According to PBEsol+DMFT, intermetallic Rh4Zn3Al in I4/mmm has a linear specific heat coefficient γ of 8.392 mJ/(mol K²).
At the PBEsol+DMFT level, intermetallic Pt2RhAl in P4/mmm shows a linear specific heat coefficient γ of 6.300 mJ/(mol K²).
According to PBEsol+DMFT, monoclinic CoSb2 in P2_1/c has a linear specific heat coefficient γ of 1.548 mJ/(mol K²).
According to PBEsol+DMFT, Sc2NiIr in Cmmm has a linear specific heat coefficient γ of 4.900 mJ/(mol K²).